Ni$_{3}$PtSi$_{4}$ (#11), dilute Y impurity
functional: r2SCAN
remark: it replaces Si; with a chemical potential of -0.31 eV for the replaced atom
heat of solution from its element: 0.17 eV